Computed values

Formula	Space group	Case	Functional	Film n at 365 nm	Imaginary part of the film's refractive index at 365 nm
Sc2IrO6	P42/mnm	gap: own, wavelength: 365, period: 100, width: 30, height: 150	r²SCAN, with independent particles	1.55	0.61
Zr2CoNiGeSb	R3m	gap: G0W0, wavelength: 365, period: 100, width: 30, height: 150	r²SCAN with the gap of G₀W₀@r²SCAN, with independent particles	3.93	3.02